Task: estimate the N12 result for Li2MgGeSe3S in P1, #1.
Answer: cell volume V (Z = 1) 184.2 Å³

Task: estimate the PET-OMAD-S (machine-learned potential) result for Ti2ZnGa3 in P2/m.
Answer: unit-cell volume (6 atoms) 89.37 Å³ and volume per atom 14.90 Å³

Q: What does r²SCAN give for Th2O2NF in R-3m, #166?
A: The unit cell volume (hexagonal axes, Z = 6) is 545.8 Å³.

Task: estimate the optB86b-vdW result for cubic CaZrO3 in Pm-3m.
Answer: cell volume V (5 atoms) 69.60 Å³

Q: What does r²SCAN give for TaNi3Al2 in P4/mmm?
A: The cell volume (Z = 1) is 74.83 Å³.

Task: estimate the r2SCAN+U result for the cobalt fluoride CoF3 in C2/m, #12.
Answer: cell volume (32 atoms) 406.1 Å³ and volume per atom 12.69 Å³

Task: estimate the r²SCAN result for Ir2GeSi in P21.
Answer: unit cell volume 111.1 Å³ and number of atoms in the cell 8

Q: What does GGA-PBEsol give for Ca6Se3O2 in C2/m?
A: The cell volume V is 485.0 Å³ and the number of atoms in the cell is 22.

Task: estimate the HSE result for LiNbO3-type ZnSnO3 in R3c, #161.
Answer: unit cell volume (hexagonal axes, Z = 6) 336.6 Å³

Task: estimate the GGA-PBE result for zinc-blende CuCl in F-43m.
Answer: unit-cell volume 159.7 Å³ and number of formula units Z 4

Task: estimate the GFN1-xTB (tight binding) result for the indium gallium aluminum phosphide InGaAl2P4 in Cm, #8.
Answer: unit cell volume 363.5 Å³, number of atoms in the cell 16 and volume per atom 22.72 Å³

Q: What does rigid-ion Morse (force field) give for the zinc nickel oxide ZnNiO2 in Pmmm, #47?
A: The conventional cell volume (4 atoms) is 36.50 Å³ and the volume per atom is 9.124 Å³.

Q: What does PET-OMAD-S+D3(BJ) (machine-learned potential) give for cubic SrHfO3?
A: The unit cell volume (5 atoms) is 67.63 Å³ and the volume per atom is 13.53 Å³.

Q: What does PET-OMAD-S (machine-learned potential) give for Cd2HgZnTe4 in Amm2?
A: The unit cell volume is 523.4 Å³ and the number of atoms in the cell is 16.

Task: estimate the r²SCAN result for TlMgF3 in Fd-3m.
Answer: unit cell volume 1201 Å³, number of atoms in the cell 80 and volume per atom 15.01 Å³

Q: What does r2SCAN+rVV10 give for MoW2S4Se2 in P-3m1?
A: The unit-cell volume is 170.1 Å³ and the number of formula units Z is 1.